## PbMgO(TeO3) [Pnma, No. 62]
r2SCAN+rVV10 results
net moment: 0.00 μB/formula unit

## NaCaTaS4 [Pnma]
r2SCAN+rVV10 results
total spin moment per formula unit: 0.00 μB

## Tm-Ni-Be compound TmNi4Be4 [I4/mmm, No. 139]
DFT-PBE results
remark: 4f moments left out
total magnetic moment per formula unit: 0.00 μB

## Cu2AlRhO4 [P2/m]
DFT (r2SCAN) results
magnetic moment per formula unit: 0.00 μB

## SrBiTe [Pmn21]
DFT (r2SCAN) results
net magnetic moment: 0.00 μB/formula unit

## potassium barium gadolinium telluride (KBa2GdTe4) [Fmm2, No. 42]
r2SCAN+rVV10 results
net moment per formula unit: 0.00 μB

## lanthanum vanadium oxide (LaVO3) [Pm-3m, No. 221]
optB86b-vdW results
remark: another spin order may be lower
total magnetic moment: 0.59 μB per formula unit

## Fe-Ga compound Fe6Ga [C2/m, No. 12]
DFT (r2SCAN) results
total magnetic moment per formula unit: 15.24 μB

## Lu-Zn compound LuZn11 [Pm-3m, No. 221]
DFT (r2SCAN) results
magnetic moment: 0.00 μB/formula unit

## scandium titanium phosphide (ScTiP) [Pnma, No. 62]
DFT (r2SCAN) results
total magnetic moment: 0.00 μB per formula unit

## C12H36Br2P4Tc [I-42m, No. 121]
rev-vdW-DF2 results
remark: another spin order may be lower
M_tot: 1.00 μB per formula unit

## thallium barium tin telluride (Tl2BaSnTe4) [I-42d, No. 122]
r2SCAN+rVV10 results
total spin moment: 0.00 μB per formula unit

## Ni-Rh-Pt compound Ni2Rh9Pt [P4/mmm, No. 123]
DFT (r2SCAN) results
total spin moment: 0.00 μB per formula unit

## gold hafnium titanium oxide (AuHf8Ti15O48) [Cm, No. 8]
DFT (r2SCAN) results
remark: the magnetic order is undecided
magnetic moment: 1.00 μB/formula unit

## Co-Ni compound CoNi5 [P4/mmm, No. 123]
DFT (r2SCAN) results
magnetic moment: 5.34 μB per formula unit

## lutetium scandium iridium oxide (Lu5ScIrO12) [P1, No. 1]
hybrid DFT (HSE06) results
remark: another spin order may be lower
magnetic moment per formula unit: 3.00 μB